First-principles data

At the r2SCAN meta-GGA level, Hf2TlC in P63/mmc shows a unit cell volume (8 atoms) of 142.0 Å³ and a volume per atom of 17.75 Å³.
At the DFT-LDA level, alpha-molybdenum trioxide in Pnma shows a unit cell volume (16 atoms) of 190.0 Å³.
At the r2SCAN+U level, Rb2CeCuF8 in P-1 shows a unit cell volume (Z = 1) of 196.8 Å³.
According to r2SCAN meta-GGA, RbNa<sub>2</sub>Cu<sub>3</sub>P<sub>2</sub> in R-3m has a cell volume V (hexagonal axes) of 486.7 Å³ and a number of atoms in the cell of 24.
According to GGA-PBEsol, Ta<sub>5</sub>Co<sub>11</sub> in P4mm has a cell volume V of 194.5 Å³, a number of atoms in the cell of 16 and a volume per atom of 12.16 Å³.
At the r2SCAN meta-GGA level, K<sub>3</sub>NaZn<sub>2</sub>Ge<sub>2</sub> in Pm shows a cell volume V of 233.3 Å³, a number of formula units Z of 1 and a volume per atom of 29.16 Å³.
According to r2SCAN+rVV10, CsLi<sub>2</sub>HoI<sub>6</sub> in R-3 has a conventional cell volume (hexagonal axes) of 1310 Å³ and a number of atoms in the cell of 30.
According to r2SCAN meta-GGA, Ge2Si2O7 in C2/c has a cell volume V (44 atoms) of 514.4 Å³ and a volume per atom of 11.69 Å³.
At the GGA-PBE level, Ge<sub>2</sub>Sc<sub>2</sub>S<sub>2</sub>Te<sub>3</sub> in Cm shows a volume of the conventional unit cell of 477.1 Å³ and a number of atoms in the cell of 18.
According to GFN1-xTB (tight binding), Al<sub>3</sub>P<sub>2</sub>As in Cm has a unit cell volume of 514.1 Å³ and a number of formula units Z of 4.
According to r2SCAN meta-GGA, LiInAs in P-3m1 has a unit cell volume (6 atoms) of 137.1 Å³.
At the r2SCAN+U level, Cu3MnV4O14 in P1 shows a unit cell volume (22 atoms) of 297.0 Å³.